The (010) surface plane of monoclinic Mg(ClO4)2 (P21/c) (terminated by O over Cl and O, from the bulk band edges) was studied in HSE, where its valence band maximum below the vacuum level equals 10.92 eV.
Within SCAN+rVV10, the (010) surface plane of orthorhombic K2PtSb2 (Cmcm) (14.5-Å-thick slab) is found to have a valence band maximum below the vacuum level of 2.57 eV.
Within r²SCAN, the (101) surface plane of chalcopyrite CuInS2 (terminated by Cu over S, from the bulk band edges) is found to have a valence band maximum below the vacuum level of 5.25 eV. When CuInS2 (I-42d) is measured, the surface ionisation energy is 5.05 eV.
The (110) surface plane of monoclinic Sr3Ga2P4 (C2/c) (terminated by Sr over P, from the bulk band edges) was studied in r²SCAN, where its valence band maximum below the vacuum level equals 3.08 eV.
The (31-1) surface plane of monoclinic Pb2MgIrO6 (C2/m) was studied in r²SCAN, where its valence band maximum below the vacuum level equals 5.20 eV.
The (100) surface of MgCdS2 (Pna21) (3.5 Å film) was studied in GGA-PBEsol, where its valence band maximum below the vacuum level equals 6.09 eV.
Within r2SCAN+U, the (001) surface plane of orthorhombic CaFe3O5 (Cmcm) (terminated by half a plane of Fe over O, from the bulk band edges) is found to have a valence band maximum below the vacuum level of 4.71 eV.
Within HSE, the (100) surface plane of orthorhombic Cd2ZnTe2Se (Cmc21) (terminated by CdTe over ZnSe, from the bulk band edges) is found to have a valence band maximum below the vacuum level of 5.79 eV.
Within HSE, the (001) surface plane of orthorhombic MgHf2O5 (Cmcm) (terminated by half a plane of MgO over O, from the bulk band edges) is found to have a valence band maximum below the vacuum level of 7.05 eV.
Within r2SCAN+rVV10, the (001) surface plane of tetragonal KLiTe (P4/nmm) is found to have a valence band maximum below the vacuum level of 3.31 eV.
Within HSE, the (001) surface plane of monoclinic FeRuO4 (P21/c) (terminated by O over O and FeRu, from the bulk band edges) is found to have a valence band maximum below the vacuum level of 7.15 eV.
An ultrathin sheet of monoclinic In3GaTe2Se2 (Pm) (1-layer slab) was studied in rVV10 (remark: doubtful), where its valence band maximum below the vacuum level equals 5.76 eV.
The (10-10) surface plane of trigonal DyAl3Cl12 (P3112) (terminated by 2 Cl over 2 Cl (out of DyCl2), 2 Al, 2 Cl, 2 Cl, 2 Cl and Dy2Cl6, from the bulk band edges) was studied in r2SCAN+rVV10 (remark: 4f levels left out), where its valence band maximum below the vacuum level equals 8.70 eV.
Within HSE, the (110) surface plane of orthorhombic ordered Mg0.5Zn0.5S (Pna21) (terminated by ZnS over ZnS, from the bulk band edges) is found to have a valence band maximum below the vacuum level of 7.24 eV.
The (110) surface of ZnGa2VO6 (C2/c) (ending in O over O and V, from the bulk band edges) was studied in r2SCAN+U, where its valence band maximum below the vacuum level equals 6.37 eV.
Within r2SCAN+rVV10, the (100) surface plane of monoclinic BaGeS3 (P21/c) (terminated by S over Ba, from the bulk band edges) is found to have a valence band maximum below the vacuum level of 5.65 eV.
The (102) surface of Ba3Sn2 (P43212) was studied in r²SCAN, where its valence band maximum below the vacuum level equals 2.11 eV.
The (010) surface of SmBS3 (Pna21) (ending in S over S, from the bulk band edges) was studied in r²SCAN (remark: 4f levels left out), where its valence band maximum below the vacuum level equals 6.45 eV.
The (201) surface plane of tetragonal Sr2BeSi2O7 (P-421m) was studied in r²SCAN, where its valence band maximum below the vacuum level equals 5.66 eV.
Within r2SCAN+U, the (010) surface of Y4Mo4O11 (Pbam) (ending in Y over Y and 4 O, from the bulk band edges) is found to have a valence band maximum below the vacuum level of 1.96 eV.
The (001) surface plane of triclinic BaCr2(P2O7)2 (P-1) (terminated by O over PO, from the bulk band edges) was studied in r2SCAN+U, where its valence band maximum below the vacuum level equals 9.12 eV.
Within r²SCAN, the (100) surface plane of orthorhombic CaGe2O5 (Pbam) (terminated by 2 O over Ca, from the bulk band edges) is found to have a valence band maximum below the vacuum level of 7.34 eV.
The (21-34) surface of Li3AlH6 (R-3) (ending in Li2H3 over Li2Al2H6, from the bulk band edges) was studied in r²SCAN, where its valence band maximum below the vacuum level equals 5.35 eV.
The (110) surface of CaAlO(BO3) (Ccc2) (ending in Ca over O and B, from the bulk band edges) was studied in HSE, where its valence band maximum below the vacuum level equals 6.68 eV.